Q: What does r2SCAN give for monoclinic Cr$_{2}$Fe$_{5}$Pd$_{3}$ (P2/m) (+3.38% shear strain between [001] and [010])?
A: The shear stress component is 2.410 GPa.